Computed values

When hexagonal La3BiN (lanthanum bismuth nitride) in P63/mmc is calculated with r2SCAN+rVV10, the E_above_hull is 19 meV per atom, the cohesive energy (E_coh) is 5.20 eV/atom, the Fermi-level density of states is 0.64 per eV per atom, the unrenormalised electronic heat capacity coefficient is 7.60 mJ/(mol K²), the crystal density is 8.02 g/cm^3 and the formation energy with SOC is -1.182 eV/atom.

We ran r2SCAN+U on tetragonal Bi2CeO4Br in P4/mmm and found that its E_above_hull is 0.0 meV per atom, its Fermi-level density of states is 0.25 per eV per atom, its unrenormalised electronic heat capacity coefficient is 4.80 mJ/(mol K²), its crystal density is 8.01 g/cm^3 and its electronic density of states N(EF) with SO coupling is 0.29 per eV per atom.